Simulation summary

α-germanium selenide by r2SCAN+rVV10 -> percent expansion of the a axis for 1% volume expansion 0.43, percentage b-axis strain at 1% volumetric strain 0.01, percentage change in lattice constant c for a volume change of 1% 0.56